Computed values

HSE12s run on GdAl2Si2 (space group P-3m1), neutral Si vacancy, 30-atom cell finished: DOS within ~0.4 eV of E_F = 0.303 states/eV per atom, near-E_F spin polarization = 8.16 %, net spin magnetic moment per cell = 43.6 μ_B, largest atomic spin magnetic moment = 7.164 μ_B
DFT (PBEsol) run on orthorhombic TaTiCo (space group Ima2, no. 46) finished: DOS within ~0.4 eV of E_F = 1.193 states/eV per atom, ω_max(Γ) of the simulation cell = 298.6 1/cm, Ta₂Co–Ti₂Co mixing energy (I4/mcm endmembers as reference) = 14.16 meV atom⁻¹